First-principles data

DFT-r2SCAN gives Mg$_2$Pd$_3$Sb$_4$ (No. 139) a V/N of 22.5 Å3/atom.

DFT (LDA) predicts that Rb$_2$NaGaI$_4$ (No. 10) (at 2 GPa) has a V/N of 34.5 Å3/atom.